SevenNet-0 (machine-learned potential) gives tetragonal Co5Ti4Mg (space group P4/mmm) a unit cell volume (Z = 1) of 136.5 Å³.